[r2SCAN] tetragonal LiSiBO4 (I-4, No. 82): density ρ = 2.77 g cm⁻³, formation energy with respect to competing phases = -8 meV atom⁻¹, crystal binding energy relative to isolated atoms = 6.17 eV atom⁻¹
[r2SCAN+U] cubic CeMoF6 (Fm-3m, No. 225): density ρ = 3.49 g cm⁻³, formation energy with respect to competing phases = 88 meV atom⁻¹
[r2SCAN+rVV10] melt-quenched amorphous Y0.57Si0.29Al0.14O1.65 (remark: a learned potential made the glass): density ρ = 4.205 g cm⁻³, Young's modulus E = 105.209 GPa, average cation coordination = 5.456, mean bond length = 2.109 angstrom, formation energy relative to the pure elements = -3.534 eV atom⁻¹
[r2SCAN] tetragonal BaSrAlTaO6 (P4/nmm, No. 129): density ρ = 7.18 g cm⁻³, formation energy with respect to competing phases = 4 meV atom⁻¹, crystal binding energy relative to isolated atoms = 6.58 eV atom⁻¹
[PBEsol] orthorhombic BaMgO2 (Pnma, No. 62): density ρ = 5.208 g cm⁻³, mean nearest-neighbour distance = 2.167 angstrom, a = 5.954 angstrom, b-axis lattice constant = 3.463 angstrom, unit-cell edge length c = 11.98 angstrom, shortest Mg nearest-neighbor distance = 1.956 angstrom
[r2SCAN] orthorhombic YCuSn2 (Cmcm, No. 63): density ρ = 7.11 g cm⁻³, formation energy with respect to competing phases = 116 meV atom⁻¹, crystal binding energy relative to isolated atoms = 4.03 eV atom⁻¹, total DOS at the Fermi energy = 0.31 per eV per atom
[r2SCAN] B2 NiMn, ε_[110] = +0.8%, uniaxial: density ρ = 7.531 g cm⁻³, mean nearest-neighbour distance = 2.529 angstrom, shortest Ni–neighbor distance in the first coordination shell = 2.529 angstrom, maximum distance from Ni to its first-shell neighbors = 2.540 angstrom, mean strain normal to the load axis = -0.215 %
[r2SCAN+U+rVV10] triclinic CuWO4 (P-1): density ρ = 7.87 g cm⁻³, formation energy with respect to competing phases = -19 meV atom⁻¹; vs observed: density = 7.5 g/cm³ (298 K)
[r2SCAN] hexagonal Y2Rh9B6 (P6/mmm, No. 191): density ρ = 8.48 g cm⁻³, formation energy with respect to competing phases = -32 meV atom⁻¹, crystal binding energy relative to isolated atoms = 6.25 eV atom⁻¹, total DOS at the Fermi energy = 0.18 per eV per atom
[r2SCAN+rVV10] melt-quenched amorphous Te0.76In0.14Sb0.1 (remark: a learned potential made the glass): density ρ = 5.80 g cm⁻³
[r2SCAN+rVV10] melt-quenched amorphous Mg0.45Hf0.31Zr0.24O1.55 (remark: a learned potential made the glass): density ρ = 6.09 g cm⁻³
[r2SCAN] monoclinic Ca4Al5O10(AsO4) (Cm, No. 8): density ρ = 3.21 g cm⁻³, formation energy with respect to competing phases = 33 meV atom⁻¹, crystal binding energy relative to isolated atoms = 5.94 eV atom⁻¹
[PBEsol] cubic KCs2P (Fm-3m, No. 225): density ρ = 3.775 g cm⁻³, mean nearest-neighbour distance = 3.634 angstrom, a = 8.392 angstrom, average nearest-neighbor distance at the 8-coordinate Cs site = 3.634 angstrom
[r2SCAN] cubic Sr4Bi3 (I-43d, No. 220): density ρ = 6.17 g cm⁻³, formation energy with respect to competing phases = 25 meV atom⁻¹, crystal binding energy relative to isolated atoms = 3.09 eV atom⁻¹, total DOS at the Fermi energy = 0.82 per eV per atom
[r2SCAN] rhombohedral Al5SeP4 (R-3m, No. 166): density ρ = 3.343 g cm⁻³, mean nearest-neighbour distance = 2.502 angstrom, a = 3.616 angstrom, unit-cell edge length c = 44.45 angstrom, average nearest-neighbor distance at the 6-coordinate Al site = 2.563 angstrom
[r2SCAN+U+rVV10] monoclinic Mg2VCl6 (C2/m, No. 12): density ρ = 2.62 g cm⁻³, formation energy with respect to competing phases = 0 meV atom⁻¹